{"compound": "Pb2SnSTeSe", "space_group": "#5", "method": "r²SCAN+SOC", "remark": "doubtful: it includes the strain energy of another functional's geometry", "E_mix (ref. Pb2SnSSe2 and Pb2SnSTe2, both Imm2) [meV/atom]": 13.40}